DFT results

Task: estimate the hybrid DFT (HSE06) result for Co8BC3 (C2/m, #12) (spins ferromagnetic).
Answer: density of states within about 0.4 eV of the Fermi energy 0.177 states/eV per atom, spin polarization around the Fermi energy 4.13 % and maximum site-projected spin moment 1.128 μ_B

Task: estimate the r2SCAN+rVV10 result for a neutral Si vacancy in NiSiP2 (P-4m2) (32-atom cell).
Answer: density of states within about 0.4 eV of the Fermi energy 0.411 states/eV per atom

Q: What does optB86b-vdW give for ZrMnP (Pnma)?
A: The density of states within about 0.4 eV of the Fermi energy is 0.560 states/eV per atom, the spin polarization around the Fermi energy is -21.94 % and the maximum site-projected spin moment is 1.870 μ_B.

Task: estimate the DFT (PBEsol) result for Cd at the Si position (CdSi) in Cr3Si-type trimolybdenum silicide (12.5% Cd).
Answer: density of states within about 0.4 eV of the Fermi energy 0.486 states/eV per atom